Within DD-r2SCANH with spin-orbit coupling, Rb2TeO4 (Fd-3m) is found to have a theoretical bandgap energy of 6.84 eV.